Simulation summary

Task: estimate the r2SCAN result for Cu2MgRh (space group F-43m, cubic).
Answer: average volume per atom 13.2 Å³ per atom

Task: estimate the r2SCAN result for rhombohedral sodium hexafluoroarsenate (space group R-3, rhombohedral).
Answer: average volume per atom 13.6 Å³ per atom